DFT (r2SCAN) gives Cd4S3Te [Amm2, No. 38] a cell volume V of 442.7 Å³ and a number of atoms in the cell of 16.
DFT (r2SCAN) predicts that Ag3Al [P63/mmc] has a cell volume V of 133.2 Å³, a number of formula units Z of 2 and a volume per atom of 16.65 Å³.
DFT (PBE) gives niobium [Fm-3m, No. 225] a cell volume V (4 atoms) of 74.75 Å³ and a volume per atom of 18.69 Å³.
DFT (r2SCAN) gives MoAuLiO4 [I-4, No. 82] a cell volume V of 217.1 Å³ and a number of formula units Z of 2.
DFT-LDA gives Ir2I5Br [Cm, No. 8] a cell volume V of 482.5 Å³ and a number of formula units Z of 2.
DFT (r2SCAN) predicts that Ir2V3 [P4/mmm, No. 123] has a cell volume V of 136.0 Å³ and a number of formula units Z of 2.
HSE06+D3 gives orthorhombic iodine a cell volume V (8 atoms) of 366.6 Å³ and a volume per atom of 45.82 Å³.
PET-MAD-S 1.6 (machine-learned potential) predicts that HfTaPd10 [C2/m] has a cell volume V of 370.7 Å³, a number of atoms in the cell of 24 and a volume per atom of 15.45 Å³.
DFT (r2SCAN) predicts that yttrium scandate [P6_3cm, No. 185] has a cell volume V of 401.1 Å³ and a number of formula units Z of 6.
PET-OMat-S (machine-learned potential) gives Ga3In4BN8 [Pm, No. 6] a cell volume V of 208.2 Å³, a number of atoms in the cell of 16 and a volume per atom of 13.02 Å³.
hybrid DFT (HSE06) gives Heusler InCu2Y a cell volume V of 292.9 Å³, a number of formula units Z of 4 and a volume per atom of 18.31 Å³.
BEEF-vdW predicts that LiCuGa2Se4 [I-42m] has a cell volume V of 375.5 Å³ and a number of formula units Z of 2.
DFT (r2SCAN) gives Hf2SrBaO6 [P4/mmm, No. 123] a cell volume V of 141.3 Å³, a number of formula units Z of 1 and a volume per atom of 14.13 Å³.
DFT (r2SCAN) gives AuPt12Hf3 [P4/mmm, No. 123] a cell volume V (Z = 1) of 256.5 Å³.
DFT-LDA predicts that IrNb [P4/mmm, No. 123] has a cell volume V of 30.58 Å³ and a number of atoms in the cell of 2.
PET-OMat-S (machine-learned potential) gives Pd3Hf [R-3m, No. 166] a cell volume V (hexagonal axes, 36 atoms) of 580.3 Å³ and a volume per atom of 16.12 Å³.
hybrid DFT (HSE06) predicts that Ba3Sr9Bi4Br12 [R-3m] has a cell volume V (hexagonal axes) of 3420 Å³ and a number of atoms in the cell of 84.
PET-OMat-S (machine-learned potential) predicts that Ti3Si [Pm-3n] has a cell volume V (8 atoms) of 124.3 Å³.
HSEsol predicts that double perovskite InBiCs2Cl6 has a cell volume V (Z = 4) of 1430 Å³.
DFT (PBEsol) predicts that Al2Ni [P-62m, No. 189] has a cell volume V (9 atoms) of 118.5 Å³.
DFT (r2SCAN) predicts that RuGaO4 [P2/c, No. 13] has a cell volume V of 122.0 Å³, a number of atoms in the cell of 12 and a volume per atom of 10.17 Å³.
DFT (r2SCAN) predicts that Ga2Zr5Ge [I4/mcm, No. 140] has a cell volume V of 646.7 Å³ and a number of formula units Z of 4.
hybrid DFT (HSE06) gives CuCsC2 [P4/mmm, No. 123] a cell volume V (Z = 1) of 116.6 Å³ and a volume per atom of 29.14 Å³.
DFT (PBEsol) predicts that Pt2Ta [I4/mmm, No. 139] has a cell volume V (Z = 2) of 95.54 Å³.
DFT (r2SCAN) predicts that potassium aluminate [P6_3/mmc, No. 194] has a cell volume V (Z = 2) of 88.99 Å³.
DFT (r2SCAN) gives Sc3Si [Pnma, No. 62] a cell volume V (Z = 4) of 349.9 Å³.
r2SCAN+D3(BJ) gives Ga2Te2S3 [C2/m, No. 12] a cell volume V of 359.9 Å³ and a number of formula units Z of 2.
hybrid DFT (HSE06) gives HfCs2Cl2I4 [C2/m, No. 12] a cell volume V of 771.8 Å³ and a number of atoms in the cell of 18.
DFT (r2SCAN) gives Hg2O2HBr [Cmmm, No. 65] a cell volume V of 232.4 Å³, a number of atoms in the cell of 12 and a volume per atom of 19.37 Å³.
DFT (r2SCAN) predicts that Ti3NaO2N2 [R-3m, No. 166] has a cell volume V (hexagonal axes) of 239.0 Å³, a number of formula units Z of 3 and a volume per atom of 9.960 Å³.
PET-MAD-S 1.6 (machine-learned potential) predicts that ReSTe [F-43m] has a cell volume V of 1023 Å³, a number of atoms in the cell of 48 and a volume per atom of 21.32 Å³.
DFT (PBE) predicts that TaNa4O4Cl [C2/m, No. 12] has a cell volume V of 304.8 Å³, a number of atoms in the cell of 20 and a volume per atom of 15.24 Å³.